Simulation summary

Calculations on HfTi₂O₅ in P2₁/c, no. 14 with r2SCAN+U yield a unit-cell volume of 709.8 Å³ and a number of formula units Z of 8.

With DFT (PBEsol), we obtain for MoZrN₂ in P4/mmm, no. 123 a unit-cell volume (Z = 1) of 43.30 Å³ and a volume per atom of 10.82 Å³.

Calculations on SrZn2As2 in P-3m1 with r2SCAN meta-GGA yield a unit-cell volume of 111.9 Å³ and a number of atoms in the cell of 5.

With SevenNet-l3i5 (machine-learned potential), we obtain for Sn₅Ge₄C in R3m, no. 160 a unit-cell volume (hexagonal axes, 30 atoms) of 799.6 Å³.

With r2SCAN meta-GGA, we obtain for Ga₂AlN₂As in Imm2, no. 44 a unit-cell volume (12 atoms) of 172.1 Å³.

Calculations on FeSc₂TaS₆ in P6₃/mcm, no. 193 with r2SCAN+rVV10 yield a unit-cell volume of 409.4 Å³ and a number of atoms in the cell of 20.

With r2SCAN meta-GGA, we obtain for NbIr7 in Fm-3m a unit-cell volume of 464.6 Å³ and a number of atoms in the cell of 32.

With r2SCAN meta-GGA, we obtain for Sr₃Rh₈B₆ in Fmmm, no. 69 a unit-cell volume of 950.0 Å³ and a number of formula units Z of 4.